Q: What does r²SCAN give for FeLiF4 (P-1, triclinic)?
A: The largest atomic moment is 3.98 μB, the magnetisation is 0.29 T and the lead of parallel spins over the best other order is -101 meV per magnetic atom.

Q: What does Boltzmann equation in PET-MAD, on a structure that the potential relaxed and DFT didn't give for CdIn2S4 (Fd-3m) (temperature: 300)?
A: The share of the lattice thermal conductivity that is tunnelling between modes at 300 K by the Boltzmann equation in a learned potential is 8 %, the share of the heat-carrying phonons' scattering that is by four-phonon collisions at 300 K by the Boltzmann equation in a learned potential is 9 % and the free path beyond which half of the heat is carried at 300 K by the Boltzmann equation in a learned potential is 97.5 nm.

Q: What does PBE give for Mn3CuLi2O8 (C2/m, monoclinic)?
A: The density is 4.35 g/cm³, the energy above competing phases is 12 meV/atom and the cohesive energy is 4.77 eV/atom.

Q: What does HSE06 give for BiSe2 (C2/m, monoclinic)?
A: The calculated least direct gap is 1.30 eV.